Mn6FeZnN2 (space group P4/mmm) | r2SCAN | mean Bader atomic volume of manganese: 12.3 Å^3 | mean Bader atomic volume of iron: 12.2 Å^3 | mean Bader atomic volume of zinc: 16.8 Å^3 | mean Bader atomic volume of nitrogen: 9.4 Å^3
Nd3CuGeSe7 (space group P63) | r²SCAN+rVV10 | mean Bader atomic volume of neodymium: 19.6 Å^3 | mean Bader atomic volume of copper: 14.5 Å^3 | mean Bader atomic volume of germanium: 14.4 Å^3 | mean Bader atomic volume of selenium: 29.5 Å^3
MgBi2 (space group Cmcm, orthorhombic) | r²SCAN+rVV10 | mean Bader atomic volume of magnesium: 7.7 Å^3 | mean Bader atomic volume of bismuth: 38.1 Å^3
Mg3Au12In (space group P4/mmm, tetragonal) | r2SCAN | mean Bader atomic volume of magnesium: 5.6 Å^3 | mean Bader atomic volume of gold: 20.8 Å^3 | mean Bader atomic volume of indium: 15.6 Å^3
LiCuRuF6 (space group Pc, monoclinic) | r2SCAN | mean Bader atomic volume of lithium: 3.0 Å^3 | mean Bader atomic volume of copper: 9.4 Å^3 | mean Bader atomic volume of ruthenium: 11.9 Å^3 | mean Bader atomic volume of fluorine: 12.8 Å^3
Ru2Ge (space group Pnma, orthorhombic) | r2SCAN | mean Bader atomic volume of ruthenium: 14.7 Å^3 | mean Bader atomic volume of germanium: 11.9 Å^3
LaPd7 (space group Fm-3m) | r2SCAN | mean Bader atomic volume of lanthanum: 16.8 Å^3 | mean Bader atomic volume of palladium: 16.6 Å^3
MnP2S6 (space group R3) | r²SCAN+rVV10 | mean Bader atomic volume of manganese: 9.7 Å^3 | mean Bader atomic volume of phosphorus: 11.0 Å^3 | mean Bader atomic volume of sulfur: 26.0 Å^3
NbRuRhZn (space group F-43m, cubic) | r2SCAN | mean Bader atomic volume of niobium: 12.4 Å^3 | mean Bader atomic volume of ruthenium: 17.2 Å^3 | mean Bader atomic volume of rhodium: 17.2 Å^3 | mean Bader atomic volume of zinc: 11.2 Å^3
La2MgMnO6 (space group R-3, rhombohedral) | r²SCAN+U | mean Bader atomic volume of lanthanum: 17.3 Å^3 | mean Bader atomic volume of magnesium: 4.3 Å^3 | mean Bader atomic volume of manganese: 6.4 Å^3 | mean Bader atomic volume of oxygen: 11.9 Å^3
YMgPd4In2 (space group R-3m, rhombohedral) | r2SCAN | mean Bader atomic volume of yttrium: 13.9 Å^3 | mean Bader atomic volume of magnesium: 5.7 Å^3 | mean Bader atomic volume of palladium: 21.8 Å^3 | mean Bader atomic volume of indium: 18.4 Å^3
YMg2Ir (space group Cmcm, orthorhombic) | r2SCAN | mean Bader atomic volume of yttrium: 18.2 Å^3 | mean Bader atomic volume of magnesium: 10.0 Å^3 | mean Bader atomic volume of iridium: 47.3 Å^3
Bi2Cu2O2TeS (space group P4mm, tetragonal) | r2SCAN | mean Bader atomic volume of bismuth: 19.2 Å^3 | mean Bader atomic volume of copper: 13.2 Å^3 | mean Bader atomic volume of oxygen: 12.5 Å^3 | mean Bader atomic volume of tellurium: 30.9 Å^3 | mean Bader atomic volume of sulfur: 21.9 Å^3
TiPd12Cu3 (space group P4/mmm, tetragonal) | r2SCAN | mean Bader atomic volume of titanium: 9.3 Å^3 | mean Bader atomic volume of palladium: 15.5 Å^3 | mean Bader atomic volume of copper: 11.3 Å^3
KNaBeI4 (space group P21/m, monoclinic) | r²SCAN+rVV10 | mean Bader atomic volume of potassium: 23.1 Å^3 | mean Bader atomic volume of sodium: 10.9 Å^3 | mean Bader atomic volume of beryllium: 2.6 Å^3 | mean Bader atomic volume of iodine: 53.0 Å^3
YHf2In4 (space group I4/mmm) | r2SCAN | mean Bader atomic volume of yttrium: 18.3 Å^3 | mean Bader atomic volume of hafnium: 18.5 Å^3 | mean Bader atomic volume of indium: 27.3 Å^3